{"compound": "SnGa2Co2", "space_group": "P-3m1", "method": "DFT-PBEsol", "E_f [eV per atom]": -0.20}
{"compound": "Al2Eu3Ge4", "space_group": "C2/m", "method": "DFT-r2SCAN", "shear modulus [GPa]": 37.9, "tensile modulus [GPa]": 92.8, "Poisson's coefficient ν": 0.22, "mass per unit volume [g cm⁻³]": 6.45, "bulk modulus [GPa]": 54.6, "universal anisotropy factor AU": 0.76}
{"compound": "orthorhombic Cu3YBa2O7", "method": "BEEF-vdW", "elastic modulus C33 [GPa]": 129, "elastic modulus C44 [GPa]": 46.6, "elastic modulus C66 [GPa]": 79.3}
{"compound": "AlGaCu2Se4", "space_group": "I-42m", "system": "point defect Mg_Cu, in the growth that favours it most", "method": "r2SCAN with HSE06 band edges", "defect formation energy of the +1 charge state for EF at the valence band edge [eV]": -0.14, "defect formation energy of the 0 charge state for EF at the valence band edge [eV]": 1.21}